Nb₃Ta₂Ti₂ (R3̄m, rhombohedral) was studied in DFT-HSE06 (remark: without LO-TO splitting), where its maximum zone-center phonon frequency (no LO-TO splitting) equals 223 1/cm.
C₈H₂₈F₆N₂O₄V₂ (P1̄, triclinic) (under an applied pressure of 0.5 GPa) was studied in r2SCAN+D3(BJ) (remark: without LO-TO splitting), where its maximum zone-center phonon frequency (no LO-TO splitting) equals 3349 1/cm.